Nb2HfTaC2N2 (C2/m, monoclinic) by DFT-r2SCAN -> enthalpy of formation -1.09 eV per atom